Y6IrO12 (R-3), at 600 K by DFT (r2SCAN) -> 50% thermal conductivity accumulation frequency 66 1/cm, 90% thermal conductivity accumulation frequency 170 1/cm
monoclinic ordered Sc2MnFeSi1.5Ge0.5 (Pm, no. 6), (010) in-plane biaxial strain of +1.5% by hybrid DFT (HSE06) -> calculated band gap 0.00 eV
rhombohedral V5Mo2 (R-3m, no. 166) by DFT (PBEsol) -> lowest zone-center optical phonon frequency (negative if imaginary) 170.2 1/cm
rhombohedral ordered Ge0.5Si2.5C (R3m, no. 160) by PET-MAD-S 1.6 (machine-learned potential) -> formation energy 0.30 eV atom⁻¹
cubic Hf2CuZn (Fm-3m, no. 225) by DFT (r2SCAN) -> B0 130 GPa
LuBiTe3 (R3m) by r2SCAN+rVV10 shifted to the HSE06 gap -> refractive index perpendicular to the c axis at 589 nm 4.48, nc(589 nm) 4.75
Na2HgCl4 (Fd-3m) by r2SCAN+rVV10 -> net magnetic moment μ 0.00 Bohr magnetons per atom
TiPd6Te (P4/mmm) by DFT (r2SCAN) -> number of electrons in occupied 5p states per Te atom 4.0, Te 5p-band center vs. EF (occupied states) -4.83 eV
Ti3GaN (Pm-3m) by DFT (r2SCAN) -> lightness in the CIE L*a*b* color space 78, a* value -4, b* value -4, chroma C* 6
La2Pt4P3 (I-4m2) by DFT (r2SCAN) -> unscreened plasma frequency 2.82 eV, Fermi velocity vF (rms) 4.47 ×10⁵ m/s, electrical resistivity times electron MFP 33.1 ×10⁻¹⁶ Ω m², ωp,min 1.61 eV, largest intraband plasma frequency 3.26 eV, ρλ product along the best axis 24.9 ×10⁻¹⁶ Ω m²
tetragonal Rh3Si (I4/mcm, no. 140) by DFT (r2SCAN) -> shear modulus of elasticity 88.8 GPa, Young's modulus E 238 GPa, Poisson's coefficient ν 0.34, volumetric mass density 10.5 g/cc, bulk modulus B 250 GPa
rhombohedral ScTiCN (R3m, no. 160) by DFT (r2SCAN) -> net magnetic moment μ 0.00 Bohr magnetons per atom
non-crystalline Al0.4Hf0.36Ta0.24Ox by r2SCAN+rVV10 (remark: a learned potential made the glass; this method failed its lab check; its conductivities tend to be low) -> Allen-Feldman thermal conductivity at 100 K 0.366 W/(m K), Allen-Feldman thermal conductivity at 150 K 0.529 W/(m K), Allen-Feldman thermal conductivity at 200 K 0.659 W/(m K), Allen-Feldman thermal conductivity at 250 K 0.758 W/(m K), Allen-Feldman thermal conductivity at 400 K 0.927 W/(m K), Allen-Feldman thermal conductivity at 500 K 0.982 W/(m K)
Li (Im-3m) by DFT (PBE) -> a 3.435 angstrom; vs experimental value: a = 3.51 Å (bcc, 298 K, isotope 7Li)
Pt6Ga8Si (R-3), (10-11) surface, 11.7 Å film by MS0 (remark: doubtful: it includes the strain energy of another functional's geometry) -> surface energy per unit area 1.41 J m⁻²
wurtzite CdSe (P6_3mc, no. 186) by r2SCAN+rVV10 -> ⟨q_Bader⟩(Cd) 0.82 e, ⟨q_Bader⟩(Se) -0.82 e